formula	space group	theory	result
Al3MnZr3Si2	#189	r2SCAN meta-GGA	cell volume V 149.7 Å³; number of atoms in the cell 9
NiCoTi2Ge2	#26	HSE06 hybrid DFT	cell volume V 162.1 Å³; number of atoms in the cell 12
G-phase Al12Mn	-	DFT (PBEsol)	cell volume V 410.2 Å³; number of formula units Z 2
Fe6Ca5O14	#148	r2SCAN meta-GGA	cell volume V (hexagonal axes, Z = 3) 1033 Å³
Ni2Sb2Te5	Cm	r2SCAN+rVV10	cell volume V 458.1 Å³; number of formula units Z 2
IrPt7	#225	SevenNet-l3i5 (machine-learned potential)	cell volume V 497.8 Å³; number of formula units Z 4
Al3AsSb2	Imm2	PET-OMat-S (machine-learned potential)	cell volume V (12 atoms) 333.9 Å³
PbSrCs2Sb2	#72	r2SCAN+rVV10	cell volume V (Z = 4) 1073 Å³
GeBiSbSe4	#119	DFT (PBE)	cell volume V 387.1 Å³; number of atoms in the cell 14
VLi3Te4	#215	LAK	cell volume V 287.5 Å³; number of atoms in the cell 8
PdBaAs	#194	r2SCAN+rVV10	cell volume V 154.6 Å³; number of formula units Z 2; volume per atom 25.76 Å³
PdFe	#70	SevenNet-l3i5 (machine-learned potential)	cell volume V 220.6 Å³; number of atoms in the cell 16
CdCs2I2Cl2	#139	r2SCAN meta-GGA	cell volume V (14 atoms) 552.9 Å³
BiY3Se6	Pm	rVV10	cell volume V (Z = 1) 291.7 Å³
MoMg2N2Br	#187	PET-MAD-S 1.6 (machine-learned potential)	cell volume V (6 atoms) 81.73 Å³
Ni2MgSrSi2	#164	r2SCAN meta-GGA	cell volume V (Z = 1) 104.8 Å³; volume per atom 17.46 Å³